Cs2Pu2ZrS6 (C2/m, #12) by r²SCAN+rVV10 => dNN(Zr–S) 2.60 angstrom, dNN(Pu–S) 2.79 angstrom, dNN(Cs–S) 3.45 angstrom
BaNi(SeO3)2 (C2/c, #15), calculated at 300 K by r²SCAN+U => 50% quantile of the κL-weighted phonon frequency distribution 44 cm-1, 90% quantile of the κL-weighted phonon frequency distribution 186 cm-1
Tl2HgI2F2 (C2/m, #12) by HSE06 => calculated band gap 2.5 eV
BiSb5Te9 (P3m1, #156) by BEEF-vdW => calculated band gap 0.3 eV
NiP4O11 (P21/c) by r²SCAN+U and HSE06 => ε(0) 5
Ba2LuRuO6 (Fm-3m) by r²SCAN => magnetic moment per atom 0.0 μ_B/atom
Sr3Al4O9 (P-1, #2), free carriers (electrons) by r²SCAN with spin–orbit coupling => thermopower at 300 K for a doping level of 1e+18 cm⁻³ -388 uV/K, thermopower at 300 K for a doping level of 1e+19 cm⁻³ -199 uV/K, thermopower at 300 K for a doping level of 1e+20 cm⁻³ -61 uV/K
MoRu3 (P63/mmc, #194) by PBEsol with the coupling to phonons => electronic heat capacity coefficient γel 15.62 mJ/(mol K²)
BaSrHfSnO6 (F-43m), electrons by r²SCAN with spin–orbit coupling => peak thermoelectric power factor per relaxation time at 300 K for a thermopower magnitude of 100 μV/K or more 2.5 ×10¹⁰ W/(m K² s), peak thermoelectric power factor per relaxation time at 600 K for a thermopower magnitude of 100 μV/K or more 8.6 ×10¹⁰ W/(m K² s), peak thermoelectric power factor per relaxation time at 900 K for a thermopower magnitude of 100 μV/K or more 39 ×10¹⁰ W/(m K² s)
Hf4C2SbTe (P-6m2, #187) by r²SCAN => optical reflectivity R at 450 nm 38 %, optical reflectivity R at 550 nm 47 %, optical reflectivity R at 633 nm 55 %, optical reflectivity R at 650 nm 55 %
C24H30CdN4O10S2 (C2, #5) by r²SCAN+rVV10 => energy above the ground-state hull 188 meV atom⁻¹, energy of cohesion 4.74 eV/atom, density 1.78 g/cm³
ReRu2GaSn4 (P-4n2) by r²SCAN => density 10.62 g/cm³, energy of cohesion 4.49 eV/atom